At the DFT-PBEsol level, MgRuRhSi (F-43m) shows a wavenumber of the lowest-lying optical phonon at the Brillouin zone centre (negative if imaginary) of 207.2 cm^-1, an EPC constant λ of 0.132 and a mean free path of electrons at 300 K of 31.50 nm.